DFT results

r²SCAN gives TaHfCAs in P-3m1, No. 164 a bare conduction-electron plasma energy Ep of 3.21 eV, a minimum unscreened plasma energy over polarizations of 3.16 eV, a lowest plasmon energy of 21.07 eV, a plasmonic figure of merit −ε′/ε″ at 633 nm of 0.02, a fraction of incident sunlight absorbed by an opaque specimen of 45 % and a T_lum (film thickness 10 nm) of 29 %. r²SCAN gives Ga₂In₂Au₃ in C2/m, No. 12 a bare conduction-electron plasma energy Ep of 6.13 eV, a minimum unscreened plasma energy over polarizations of 5.08 eV, a lowest plasmon energy of 10.75 eV, a plasmonic figure of merit −ε′/ε″ at 633 nm of 0.76, a fraction of incident sunlight absorbed by an opaque specimen of 26 % and a T_lum (film thickness 10 nm) of 18 %. r²SCAN predicts that Au₃PtLa₂Ge₄ in P-4m2, No. 115 has a bare conduction-electron plasma energy Ep of 4.40 eV, a minimum unscreened plasma energy over polarizations of 3.48 eV, a lowest plasmon energy of 13.13 eV, a plasmonic figure of merit −ε′/ε″ at 633 nm of 0.08, a fraction of incident sunlight absorbed by an opaque specimen of 42 % and a T_lum (film thickness 10 nm) of 26 %. r²SCAN gives YNi5 in P6/mmm a bare conduction-electron plasma energy Ep of 4.41 eV, a minimum unscreened plasma energy over polarizations of 4.18 eV, a lowest plasmon energy of 8.09 eV, a plasmonic figure of merit −ε′/ε″ at 633 nm of 0.30, a fraction of incident sunlight absorbed by an opaque specimen of 35 % and a T_lum (film thickness 10 nm) of 22 %. r²SCAN gives Zr₂Sb in C2/m, No. 12 a bare conduction-electron plasma energy Ep of 3.73 eV, a minimum unscreened plasma energy over polarizations of 2.25 eV, a lowest plasmon energy of 17.01 eV, a fraction of incident sunlight absorbed by an opaque specimen of 45 %, a T_lum (film thickness 10 nm) of 23 % and a width of the energy range where the principal components of Re ε differ in sign of 0.00 eV. r²SCAN predicts that Zn₃PtCa₃ in C2/m, No. 12 has a bare conduction-electron plasma energy Ep of 3.54 eV, a minimum unscreened plasma energy over polarizations of 2.84 eV, a lowest plasmon energy of 11.27 eV, a plasmonic figure of merit −ε′/ε″ at 633 nm of 0.73, a fraction of incident sunlight absorbed by an opaque specimen of 34 % and a T_lum (film thickness 10 nm) of 39 %. r²SCAN gives CuPd₂Ti in I4/mmm, No. 139 a bare conduction-electron plasma energy Ep of 4.27 eV, a minimum unscreened plasma energy over polarizations of 3.82 eV, a lowest plasmon energy of 10.51 eV, a fraction of incident sunlight absorbed by an opaque specimen of 43 %, a T_lum (film thickness 10 nm) of 17 % and a width of the energy range where the principal components of Re ε differ in sign of 0.11 eV. r²SCAN predicts that RhMoNbTa in P4mm, No. 99 has a bare conduction-electron plasma energy Ep of 5.04 eV, a minimum unscreened plasma energy over polarizations of 4.96 eV, a lowest plasmon energy of 14.94 eV, a fraction of incident sunlight absorbed by an opaque specimen of 37 %, a T_lum (film thickness 10 nm) of 12 % and a width of the energy range where the principal components of Re ε differ in sign of 0.00 eV. r²SCAN predicts that InZn₂Au₂ in P4/mbm, No. 127 has a bare conduction-electron plasma energy Ep of 7.21 eV, a lowest plasmon energy of 10.17 eV, a plasmonic figure of merit −ε′/ε″ at 633 nm of 1.3, a fraction of incident sunlight absorbed by an opaque specimen of 18 %, a T_lum (film thickness 10 nm) of 16 % and a width of the energy range where the principal components of Re ε differ in sign of 0.00 eV. r²SCAN gives BaAu6Ga2Ge2 in P-1 a bare conduction-electron plasma energy Ep of 3.98 eV, a minimum unscreened plasma energy over polarizations of 3.21 eV, a lowest plasmon energy of 10.65 eV, a plasmonic figure of merit −ε′/ε″ at 633 nm of 0.34, a fraction of incident sunlight absorbed by an opaque specimen of 39 % and a T_lum (film thickness 10 nm) of 26 %. r²SCAN gives AgNiMg₂ in P4/mmm, No. 123 a bare conduction-electron plasma energy Ep of 6.89 eV, a minimum unscreened plasma energy over polarizations of 6.26 eV, a lowest plasmon energy of 10.30 eV, a plasmonic figure of merit −ε′/ε″ at 633 nm of 0.18, a fraction of incident sunlight absorbed by an opaque specimen of 28 % and a T_lum (film thickness 10 nm) of 18 %. r²SCAN gives Zn₃Ag₃Mg₂ in Pmmm, No. 47 a bare conduction-electron plasma energy Ep of 8.22 eV, a minimum unscreened plasma energy over polarizations of 7.92 eV, a lowest plasmon energy of 9.63 eV, a plasmonic figure of merit −ε′/ε″ at 633 nm of 1.2, a fraction of incident sunlight absorbed by an opaque specimen of 19 % and a T_lum (film thickness 10 nm) of 21 %. r²SCAN gives Ga₃PdMg₃Si₂ in P-62m, No. 189 a bare conduction-electron plasma energy Ep of 4.65 eV, a minimum unscreened plasma energy over polarizations of 4.22 eV, a lowest plasmon energy of 15.18 eV, a fraction of incident sunlight absorbed by an opaque specimen of 39 %, a T_lum (film thickness 10 nm) of 13 % and a width of the energy range where the principal components of Re ε differ in sign of 0.00 eV. r²SCAN gives Al₉Mg₂Sr₃ in Immm, No. 71 a bare conduction-electron plasma energy Ep of 3.75 eV, a minimum unscreened plasma energy over polarizations of 3.15 eV, a lowest plasmon energy of 12.52 eV, a plasmonic figure of merit −ε′/ε″ at 633 nm of 0.04, a fraction of incident sunlight absorbed by an opaque specimen of 38 % and a T_lum (film thickness 10 nm) of 14 %. r²SCAN predicts that Al₅GaRu₆ in Immm, No. 71 has a bare conduction-electron plasma energy Ep of 6.86 eV, a minimum unscreened plasma energy over polarizations of 6.63 eV, a lowest plasmon energy of 2.17 eV, a spectral width of the transmission window above the plasmon of 0.00 eV, a plasmonic figure of merit −ε′/ε″ at 633 nm of 1.4 and a fraction of incident sunlight absorbed by an opaque specimen of 30 %. r²SCAN gives AlRh₂Mg₃Y₃ in P-62m, No. 189 a bare conduction-electron plasma energy Ep of 3.74 eV, a minimum unscreened plasma energy over polarizations of 2.92 eV, a lowest plasmon energy of 12.69 eV, a plasmonic figure of merit −ε′/ε″ at 633 nm of 0.26, a fraction of incident sunlight absorbed by an opaque specimen of 36 % and a T_lum (film thickness 10 nm) of 22 %.